Calculated properties

Calculations on tetragonal GeNiTa4 (#97) with DFT-r2SCAN yield an interband ε_2 at 3 eV of 17 and an interband ε_2 at 5 eV of 10.